[HSE06] Sr2AuF6 [Cmce]: sizes of the largest moments within atomic spheres (Au) = 0.61 μB
[HSE06] GaTiSe3 [P21/m]: sizes of the largest moments within atomic spheres (Ti) = 0.81 μB
[HSE06] YWO4 [Cmmm]: sizes of the largest moments within atomic spheres (W) = 0.42 μB
[HSE06] ScIn2CrO6 [R3]: sizes of the largest moments within atomic spheres (Cr) = 2.49 μB
[HSE06] CuNiFeF6 [P42nm]: sizes of the largest moments within atomic spheres (Fe) = 3.47 μB, sizes of the largest moments within atomic spheres (Ni) = 1.75 μB, sizes of the largest moments within atomic spheres (Cu) = 0.82 μB
[HSE06] Ho2Cu2O5 [Pna21] (remark: 4f moments left out): sizes of the largest moments within atomic spheres (Cu) = 0.71 μB, sizes of the largest moments within atomic spheres (O) = 0.14 μB
[HSE06] MgV5O12 [P1]: sizes of the largest moments within atomic spheres (V) = 1.48 μB
[HSE06] CaTi4S8 [C2/m]: sizes of the largest moments within atomic spheres (Ti) = 0.58 μB
[HSE06] Cs2NbNiS4 [Fddd]: sizes of the largest moments within atomic spheres (Ni) = 0.92 μB
[HSE06] Pb2BiFeO6 [C2/m]: sizes of the largest moments within atomic spheres (Fe) = 3.98 μB
[HSE06] Ra2MnPuO6 [Fmmm]: sizes of the largest moments within atomic spheres (Mn) = 3.31 μB, sizes of the largest moments within atomic spheres (Pu) = 2.81 μB, sizes of the largest moments within atomic spheres (O) = 0.13 μB
[HSE06] Ni3Sb(PO4)4 [Pm]: sizes of the largest moments within atomic spheres (Ni) = 1.72 μB, sizes of the largest moments within atomic spheres (O) = 0.18 μB